DFT results

- orthorhombic Ti3Al2Sn (Cmmm): r2SCAN net magnetic moment μ 0.0 μB per atom
- Sc2SbAs (R-3m): r2SCAN net magnetic moment μ 0.0 μB per atom
- monoclinic HfNb31Ge15B (Cm): r2SCAN net magnetic moment μ 0.0 μB per atom
- tetragonal Ta2NbB2 (P4/mbm): r2SCAN net magnetic moment μ 0.0 μB per atom
- tetragonal Mn2IrAl (I-4m2): r2SCAN net magnetic moment μ 0.0 μB per atom
- orthorhombic FeNi2Pt6 (Fmmm): r2SCAN net magnetic moment μ 0.8 μB per atom
- orthorhombic Ta2OsIrSi2 (Pmc2_1): r2SCAN net magnetic moment μ 0.0 μB per atom
- cubic MgRh2Sb (Fm-3m): r2SCAN net magnetic moment μ 0.2 μB per atom
- tetragonal CsRbReO4 (I-4): r2SCAN+rVV10 net magnetic moment μ 0.0 μB per atom
- rhombohedral Sr3GdCoO6 (R-3c): r2SCAN+U net magnetic moment μ 0.6 μB per atom
- tetragonal Co2NiAl (P4/mmm), at 12 GPa: r2SCAN net magnetic moment μ 0.8 μB per atom
- monoclinic KCr3O8 (P2_1/c): r2SCAN+U net magnetic moment μ 0.0 μB per atom
- rhombohedral ScZrN2 (R-3m): r2SCAN net magnetic moment μ 0.0 μB per atom
- tetragonal Zn4MnTe4Se (I-4): r2SCAN+rVV10 net magnetic moment μ 0.0 μB per atom
- orthorhombic KZnFeF6 (Imma): r2SCAN+U net magnetic moment μ 0.0 μB per atom
- rhombohedral V3Fe3Sn4 (R3m): r2SCAN (remark: the magnetic order is undecided) net magnetic moment μ 0.0 μB per atom
- monoclinic NaCeCuCl6 (C2/c): r2SCAN+rVV10 net magnetic moment μ 0.0 μB per atom
- Ca3Bi2Sc3Se4 (P-3m1): r2SCAN+rVV10 net magnetic moment μ 0.0 μB per atom
- Ba2Mg17 (R-3m): r2SCAN net magnetic moment μ 0.0 μB per atom
- monoclinic InSI (P2_1/c): HSE06 net magnetic moment μ 0.0 μB per atom
- orthorhombic Ba2AuNpS5 (Cmc2_1): r2SCAN+rVV10 net magnetic moment μ 0.0 μB per atom
- ScHf4NbSi4 (P4/m): r2SCAN net magnetic moment μ 0.1 μB per atom
- tetragonal BaCoIrAs2 (I-4m2): r2SCAN net magnetic moment μ 0.0 μB per atom
- trigonal ordered MoS0.4Se1.2Te0.4 (P3m1), with the lattice vectors of Hf5S2Se6Te2: rVV10 (remark: doubtful) net magnetic moment μ 0.5 μB per atom
- NaUCl6 (C2/m): r2SCAN+rVV10 net magnetic moment μ 0.1 μB per atom
- trigonal KHgCrCl6 (P-31c): r2SCAN+U+rVV10 net magnetic moment μ 0.0 μB per atom
- B19 TiPd (Pmma): r2SCAN+rVV10 (remark: in its own antiferromagnetic order) net magnetic moment μ 0.0 μB per atom
- K2S5 (P212121): r2SCAN+rVV10 net magnetic moment μ 0.0 μB per atom
- tetragonal SrAcGaTiO6 (P4/nmm): PBE0 net magnetic moment μ 0.0 μB per atom
- AgIn2AsTe2 (I-4m2): PBE0 net magnetic moment μ 0.0 μB per atom
- hexagonal YZrCu2Ga2 (P-6m2): r2SCAN net magnetic moment μ 0.1 μB per atom
- monoclinic GdMg11FeSi11O36 (Pm): r2SCAN (remark: the magnetic order is undecided) net magnetic moment μ 0.0 μB per atom